Simulation summary

crystal, space group, theory, result
O₁₉Ti₁₀, P1̄, r2SCAN meta-GGA, conventional cell volume (58 atoms) 609.0 Å³
La2IrAgC, P4/mmm, r2SCAN meta-GGA, volume of the conventional unit cell (5 atoms) 112.4 Å³; volume per atom 22.49 Å³
Sc3MgSi, Cmcm, r2SCAN meta-GGA, unit cell volume (Z = 4) 439.4 Å³
OSc₄, Pm3̄m, HSE06 hybrid DFT, unit cell volume (Z = 1) 94.93 Å³
GeRb₂Se₃, C2/m, r2SCAN+rVV10, conventional cell volume 805.0 Å³; number of formula units Z 4
Ag3As, Pmm2, DFT (PBEsol), cell volume (Z = 1) 68.56 Å³
calcium lanthanum sulfide (CaLa₂S₄), Cc, r2SCAN+rVV10, volume of the conventional unit cell (28 atoms) 651.6 Å³
C₂HfNb, P6̄m2, DFT-LDA, cell volume V (4 atoms) 53.65 Å³
wurtzite GaSb, P63mc, SCAN, volume of the conventional unit cell 114.8 Å³; number of formula units Z 2
MgS₈Zn₇, P3m1, DFT (PBE), unit cell volume 328.9 Å³; number of formula units Z 1
Be₄HgSe₅, C2, r2SCAN+rVV10, volume of the conventional unit cell (Z = 4) 759.6 Å³
RaSnWO6, P21/m, r2SCAN meta-GGA, unit cell volume 312.1 Å³; number of formula units Z 2; volume per atom 17.34 Å³